Computed values

intermetallic Sc6Au5Zn (Cmmm, no. 65); r2SCAN meta-GGA; distance to the convex hull: 0.0 meV/atom; cohesive energy per atom: 4.35 eV per atom; N(E_F): 0.58 per eV per atom; γ_bare: 16.6 mJ/(mol K²); theoretical density: 9.48 g cm⁻³; formation enthalpy with spin-orbit coupling: -0.823 eV per atom
FeIr2Al4 (P4/mmm); PBEsol+DMFT; coefficient of the T-linear term in the electronic heat capacity: 7.224 mJ/(mol K²)
Ti2Nb2CN3 (P4mm), (110) surface, 6.5 Å film; PBEsol+DMFT; coefficient of the T-linear term in the electronic heat capacity: 7.104 mJ/(mol K²)
intermetallic GaAlBi2 (R3m, no. 160); r²SCAN+rVV10; distance to the convex hull: 18 meV/atom; cohesive energy per atom: 2.95 eV per atom; N(E_F): 0.007 per eV per atom; γ_bare: 0.064 mJ/(mol K²); theoretical density: 6.74 g cm⁻³; formation enthalpy with spin-orbit coupling: 0.049 eV per atom
chromium titanium niobium oxide (CrTiNbO6) (P3, no. 143); a learned potential, harmonic, on a structure that the potential relaxed and DFT didn't; upper edge divided by lower edge of the lowest-frequency gap in the phonon spectrum computed with a machine-learning force field (1 without a gap): 1.02; ZPE (MLIP): 74.8 meV/atom; vibrational entropy at 298 K by a learned potential: 138.6 J/(mol K)
gallium antimonide (GaSb) (R-3m, no. 166); PET-OMAD-S (machine-learned potential); entropy (298.15 K): 80.18 J/(mol K); vs experiment: GaSb (F-43m): standard entropy 76.1 J/(mol K) (298 K)
Heusler Co2GeMn; r2SCAN meta-GGA; lattice vibrational entropy at 50 K: 3.6 J/(mol K); lattice vibrational entropy at 100 K: 23.2 J/(mol K); lattice vibrational entropy at 200 K: 68.8 J/(mol K); lattice vibrational entropy at 298 K: 103.6 J/(mol K); lattice vibrational entropy at 600 K: 169.6 J/(mol K); lattice vibrational entropy at 1000 K: 220.0 J/(mol K)
calcium scandium telluride (CaSc2Te4) (P2/m, no. 10); r²SCAN+rVV10, harmonic, at constant volume; harmonic heat capacity C_V at 298 K (r2SCAN): 168.0 J/(mol K)
barium rhodium boride (BaRh3B2) (P6/mmm, no. 191); r2SCAN meta-GGA; distance to the convex hull: 20 meV/atom; cohesive energy per atom: 5.61 eV per atom; N(E_F): 0.29 per eV per atom; γ_bare: 4.02 mJ/(mol K²); theoretical density: 9.19 g cm⁻³
Bi2Nb3S6 (P63/mcm); r2SCAN meta-GGA; C_v(50 K): 64 J/(mol K); C_v(100 K): 131 J/(mol K); C_v(200 K): 213 J/(mol K); C_v(298 K): 243 J/(mol K); C_v(600 K): 266 J/(mol K); C_v(1000 K): 272 J/(mol K)
intermetallic Fe4Rh15Cu (P4/mmm, no. 123); r2SCAN meta-GGA; distance to the convex hull: 40 meV/atom; cohesive energy per atom: 5.28 eV per atom; N(E_F): 0.88 per eV per atom; γ_bare: 41.8 mJ/(mol K²); theoretical density: 11.31 g cm⁻³
Ti3NbC4 (Cmmm); r2SCAN meta-GGA; lattice vibrational entropy at 50 K: 2.4 J/(mol K); lattice vibrational entropy at 100 K: 16.0 J/(mol K); lattice vibrational entropy at 200 K: 62.4 J/(mol K); lattice vibrational entropy at 298 K: 110.4 J/(mol K); lattice vibrational entropy at 600 K: 224.0 J/(mol K); lattice vibrational entropy at 1000 K: 320.0 J/(mol K)
As4Ba10O3 (I4/mmm, no. 139); r²SCAN+rVV10; distance to the convex hull: 61 meV/atom; cohesive energy per atom: 4.29 eV per atom; N(E_F): 0.45 per eV per atom; γ_bare: 17.9 mJ/(mol K²); theoretical density: 5.51 g cm⁻³
Ru2TaSn (I4/mmm); r2SCAN meta-GGA; distance to the convex hull: 26 meV/atom; cohesive energy per atom: 6.27 eV per atom; N(E_F): 0.37 per eV per atom; γ_bare: 3.48 mJ/(mol K²); theoretical density: 12.97 g cm⁻³; formation enthalpy with spin-orbit coupling: -0.323 eV per atom
mercury gold fluoride (HgAu2F8) (P4/mcc, no. 124); r2SCAN meta-GGA; lattice vibrational entropy at 50 K: 52 J/(mol K); lattice vibrational entropy at 100 K: 124 J/(mol K); lattice vibrational entropy at 200 K: 241 J/(mol K); lattice vibrational entropy at 298 K: 329 J/(mol K); lattice vibrational entropy at 600 K: 503 J/(mol K); lattice vibrational entropy at 1000 K: 639 J/(mol K)
intermetallic Pt5Ni4Co (P4/mmm, no. 123); PBEsol+DMFT; coefficient of the T-linear term in the electronic heat capacity: 82.68 mJ/(mol K²)